First-principles data

formula; space group; functional; lowest q = 0 optical phonon frequency ν_opt (minus sign if imaginary) [cm^-1]
TaNb2Mn; Immm; DFT-r2SCAN; 137.4
BiSbS3; Pmn21; SevenNet-0+D3(BJ) (machine-learned potential); 20.20